When BaCaSc2F10 (space group I4/mmm) is calculated with r²SCAN, the average Bader charge of Ba is 1.76 e, the average Bader charge of Ca is 1.69 e, the average Bader charge of Sc is 2.27 e and the average Bader charge of F is -0.80 e.
When beta-RbNdMo2O8 is calculated with r²SCAN, the average Bader charge of Rb is 0.91 e, the average Bader charge of Nd is 2.32 e, the average Bader charge of Mo is 2.74 e and the average Bader charge of O is -1.09 e.
We ran r2SCAN+rVV10 on La2NiSb4 (space group P-4m2, tetragonal) and found that its average Bader charge of La is 1.52 e, its average Bader charge of Ni is -0.46 e and its average Bader charge of Sb is -0.64 e.
We ran r²SCAN on Fe2Pt5 (space group C2/c, monoclinic) and found that its average Bader charge of Fe is 0.95 e and its average Bader charge of Pt is -0.38 e.
When Sc5HfPt6 (space group Immm, orthorhombic) is calculated with r²SCAN, the average Bader charge of Sc is 1.69 e, the average Bader charge of Hf is 1.87 e and the average Bader charge of Pt is -1.72 e.
When ScZn2Ge (space group P4/mmm, tetragonal) is calculated with r²SCAN, the average Bader charge of Sc is 1.45 e, the average Bader charge of Zn is -0.23 e and the average Bader charge of Ge is -0.99 e.
We ran r²SCAN on SmScSi (space group I4/mmm, tetragonal) and found that its average Bader charge of Sm is 1.30 e and its average Bader charge of Si is -2.29 e.
We ran r2SCAN+rVV10 on AgGe3Te4 (space group Imm2, orthorhombic) and found that its average Bader charge of Ag is 0.18 e, its average Bader charge of Ge is 0.40 e and its average Bader charge of Te is -0.35 e.